Simulation summary

HoNi₄Au (111) (F4̄3m, no. 216) by r2SCAN meta-GGA → NH₃ adsorption energy ΔE_ads in the molecular state from r2SCAN -0.64 eV
TlDy₆S₄ (131) (C2/m, no. 12) by r2SCAN meta-GGA → NH₃ adsorption energy ΔE_ads in the molecular state from r2SCAN -0.97 eV